Simulation summary

With GGA-PBE, we obtain for CsRhPtPb2 (I-4m2) a cell volume V (10 atoms) of 307.1 Å³ and a volume per atom of 30.71 Å³.

Calculations on CaSnO2Se (Amm2, No. 38) with CHGNet 0.3.0 (machine-learned potential) yield a volume of the unit cell of 179.0 Å³ and a number of formula units Z of 2.

With r²SCAN, we obtain for Ta11OsSi24 (C2) a unit cell volume (Z = 2) of 1026 Å³.

Calculations on B2 TiOs (Pm-3m, No. 221) with r²SCAN yield a unit-cell volume of 29.23 Å³, a number of atoms in the cell of 2 and a volume per atom of 14.62 Å³.

With r2SCAN+rVV10, we obtain for CuZrTe2Cl6 (P-1, No. 2) a cell volume (Z = 2) of 579.4 Å³.

With GGA-PBEsol, we obtain for Pd5Hg2Ge (P4/mmm) a volume of the conventional unit cell (8 atoms) of 125.8 Å³.

Calculations on Rb2PtF6 (P-3m1) with GGA-PBE yield a cell volume V (Z = 1) of 160.3 Å³.

Calculations on MgZn5O6 (P3m1, No. 156) with GGA-PBEsol yield a cell volume (12 atoms) of 142.3 Å³.